According to r2SCAN, RbScS₂ (P3̄m1, #164) has a conventional cell volume (Z = 1) of 98.52 Å³.
According to PBEsol, AuAl (Pnma, #62) has a conventional cell volume (8 atoms) of 135.5 Å³.
According to r2SCAN, Sc₂ZrZn₆ (P6/mmm, #191) has a conventional cell volume (Z = 1) of 153.6 Å³.
At the MACE-MPA-0+D3(BJ) (machine-learned potential) level, K₂TaNbO₆ (Cm, #8) shows a conventional cell volume of 261.7 Å³, a number of atoms in the cell of 20 and a volume per atom of 13.09 Å³.